{"formula": "Tm5Pt3", "sg": "P63/mcm", "xc": "r2SCAN meta-GGA", "nearest neighbours (Tm–Pt) [Å]": 2.87}
{"formula": "LiAg2ScF6 (lithium silver scandium fluoride)", "sg": "P2_1/c", "xc": "r2SCAN meta-GGA", "nearest neighbours (Sc–F) [Å]": 2.02, "nearest neighbours (Li–F) [Å]": 2.03, "nearest neighbours (Ag–F) [Å]": 2.42}
{"formula": "CaMn(BO3)2", "sg": "R-3", "xc": "r²SCAN+U", "nearest neighbours (B–O) [Å]": 1.37, "nearest neighbours (Mn–O) [Å]": 1.90, "nearest neighbours (Ca–O) [Å]": 2.37}
{"formula": "HgFe2Cl6 (mercury iron chloride)", "sg": "P2_1/c", "xc": "r²SCAN+U+rVV10", "nearest neighbours (Fe–Cl) [Å]": 2.20, "nearest neighbours (Hg–Cl) [Å]": 2.43}
{"formula": "Ba-Cu-Sn compound BaCu4Sn2", "sg": "I4/mcm", "xc": "r2SCAN meta-GGA", "nearest neighbours (Cu–Cu) [Å]": 2.45, "nearest neighbours (Cu–Sn) [Å]": 2.67, "nearest neighbours (Ba–Cu) [Å]": 3.36}
{"formula": "PdC6N2H18Cl2", "sg": "C2/m", "xc": "r²SCAN+rVV10", "nearest neighbours (N–H) [Å]": 1.02, "nearest neighbours (H–C) [Å]": 1.09, "nearest neighbours (N–Pd) [Å]": 2.04, "nearest neighbours (Pd–Cl) [Å]": 2.30}
{"formula": "C7H4N3OTl", "sg": "P-1", "xc": "r²SCAN+rVV10", "nearest neighbours (C–H) [Å]": 1.08, "nearest neighbours (C–N) [Å]": 1.16, "nearest neighbours (O–N) [Å]": 1.31, "nearest neighbours (C–C) [Å]": 1.38, "nearest neighbours (Tl–O) [Å]": 2.63}
{"formula": "Cr-Mn-Ir compound CrMn2Ir", "sg": "P4/mmm", "xc": "r2SCAN meta-GGA", "nearest neighbours (Cr–Mn) [Å]": 2.64, "nearest neighbours (Mn–Ir) [Å]": 2.64}